| formula | symmetry | system | method | Sommerfeld constant [mJ/(mol K²)] |
|---|---|---|---|---|
| NiAu2In | P4/mmm, no. 123 | on the lattice of PdAu2In | PBEsol+DMFT | 9.832 |